{"compound": "kotoite (magnesium orthoborate)", "system": "(011) face", "method": "r2SCAN", "surface ionisation energy [eV]": 6.63}
{"compound": "CaCd2P2", "space_group": "P-3m1, no. 164", "system": "(10-11) face, outermost layer Cd, subsurface P, from the bulk band edges", "method": "r2SCAN", "surface ionisation energy [eV]": 4.10}
{"compound": "Ni4V2O9", "space_group": "P-3c1, no. 165", "system": "(10-14) face", "method": "r2SCAN+U", "surface ionisation energy [eV]": 6.28}
{"compound": "β-iron selenide", "space_group": "P4/nmm, no. 129", "system": "(001) face", "method": "r2SCAN+rVV10", "surface ionisation energy [eV]": 4.95}
{"compound": "LaB2O4Cl", "space_group": "P-1, no. 2", "system": "(010) face, outermost layer Cl, subsurface La, O and O, from the bulk band edges", "method": "HSE06", "surface ionisation energy [eV]": 8.27}
{"compound": "NaNdSe2", "space_group": "R-3m, no. 166", "system": "(0001) face, outermost layer a half layer of Na, subsurface Se, from the bulk band edges", "method": "r2SCAN+rVV10", "remark": "4f levels left out", "surface ionisation energy [eV]": 3.72}
{"compound": "ordered GaSb0.5As0.5", "space_group": "Pna21, no. 33", "system": "(120) face", "method": "r2SCAN+rVV10", "surface ionisation energy [eV]": 4.90}
{"compound": "Cs2Zn3S4", "space_group": "Ibam, no. 72", "system": "(001) face", "method": "r2SCAN+rVV10", "surface ionisation energy [eV]": 2.65}
{"compound": "LaY3S6", "space_group": "P21/m, no. 11", "system": "(30-1) face, outermost layer S, subsurface 2 S, from the bulk band edges", "method": "r2SCAN", "surface ionisation energy [eV]": 6.26}
{"compound": "CdSb2Se2S2", "space_group": "R-3m, no. 166", "system": "(0001) face", "method": "r2SCAN+D4", "surface ionisation energy [eV]": 5.42}
{"compound": "pyrite-type osmium disulfide", "system": "(100) face, outermost layer S, subsurface Os, from the bulk band edges", "method": "HSE06", "surface ionisation energy [eV]": 5.53}
{"compound": "AgGaTeSe", "space_group": "Cc, no. 9", "system": "(110) face, outermost layer Ag, subsurface Te, from the bulk band edges", "method": "HSE06", "surface ionisation energy [eV]": 5.52}
{"compound": "ordered CuInSe0.5S1.5", "space_group": "C2, no. 5", "system": "(001) face, outermost layer S, subsurface In, from the bulk band edges", "method": "HSE06", "surface ionisation energy [eV]": 5.88}
{"compound": "InAl2N3", "space_group": "Imm2", "system": "(100) surface, 9.6 Å film", "method": "r2SCAN", "surface ionisation energy [eV]": 5.47}
{"compound": "BaLa2O4", "space_group": "R-3m, no. 166", "system": "(01-15) face", "method": "r2SCAN+rVV10", "surface ionisation energy [eV]": 4.43}
{"compound": "Li2CdSiO4", "space_group": "Pmn21, no. 31", "system": "(110) face, outermost layer Cd, subsurface O, from the bulk band edges", "method": "HSE06", "surface ionisation energy [eV]": 6.54}
{"compound": "Sb2Po2S", "space_group": "R-3m", "system": "(0001) surface", "method": "r2SCAN+rVV10", "surface ionisation energy [eV]": 4.66}
{"compound": "RbBaMnO4", "space_group": "Pnma, no. 62", "system": "(210) face, outermost layer O, subsurface O, from the bulk band edges", "method": "HSE06", "surface ionisation energy [eV]": 5.97}
{"compound": "Pm2Si2O7", "space_group": "P21/c", "system": "(10-1) surface", "method": "r2SCAN", "remark": "4f levels left out", "surface ionisation energy [eV]": 5.82}
{"compound": "Tutton salt Rb2Ni(SeO4)2·6H2O", "system": "(100) face, outermost layer O, subsurface O and RbH3, from the bulk band edges", "method": "HSE06", "surface ionisation energy [eV]": 7.70}
{"compound": "double perovskite Ba2CaMoO6", "system": "(100) face, outermost layer CaMoO4, subsurface O, from the bulk band edges", "method": "r2SCAN", "surface ionisation energy [eV]": 5.66}
{"compound": "Ba2UO2(PO4)2", "space_group": "C2/m, no. 12", "system": "(001) face, outermost layer O, subsurface O and Ba, from the bulk band edges", "method": "r2SCAN", "surface ionisation energy [eV]": 6.71}
{"compound": "CaSn2O5", "space_group": "P-1", "system": "(001) surface, ending in O over Sn, from the bulk band edges", "method": "r2SCAN", "surface ionisation energy [eV]": 7.93}
{"compound": "stannite CFTS", "system": "(001) face, outermost layer a half layer of Cu, subsurface 2 S, from the bulk band edges", "method": "r2SCAN", "surface ionisation energy [eV]": 4.91}
{"compound": "BaCa2Br6", "space_group": "P-31m, no. 162", "system": "(11-20) face, 11.0 Å thin film", "method": "WC", "surface ionisation energy [eV]": 6.88}
{"compound": "marcasite-type ruthenium diarsenide", "space_group": "Pnnm, no. 58", "system": "(010) face, outermost layer As, subsurface Ru, from the bulk band edges", "method": "HSE06", "surface ionisation energy [eV]": 5.82}
{"compound": "C2H4O6P2Sn2", "space_group": "P21/c, no. 14", "system": "(010) face, outermost layer O, subsurface O and Sn, from the bulk band edges", "method": "r2SCAN+rVV10", "surface ionisation energy [eV]": 5.53}
{"compound": "Li8PtO6", "space_group": "R-3, no. 148", "system": "(2-1-13) face, outermost layer Li, subsurface Li, Li and O, from the bulk band edges", "method": "r2SCAN", "surface ionisation energy [eV]": 4.09}
{"compound": "MgHfAs2", "space_group": "R-3m, no. 166", "system": "(11-20) face, 7.6 Å thin film", "method": "LDA", "surface ionisation energy [eV]": 4.71}
{"compound": "ordered Mg0.5Hg0.5O", "space_group": "R-3m, no. 166", "system": "(11-26) face, outermost layer O, subsurface MgHg, from the bulk band edges", "method": "HSE06", "surface ionisation energy [eV]": 7.80}
{"compound": "BaNd2PtO5", "space_group": "P4/mbm, no. 127", "system": "(100) face, outermost layer Nd, subsurface 2 O, from the bulk band edges", "method": "HSE06", "remark": "The ionisation energy lies outside the usual range, so it may be wrong; 4f levels left out", "surface ionisation energy [eV]": 1.91}
{"compound": "bismuth tungstate", "space_group": "C2/m, no. 12", "system": "(010) face, outermost layer Bi2WO6, subsurface Bi2WO6, from the bulk band edges", "method": "HSE06", "surface ionisation energy [eV]": 7.15}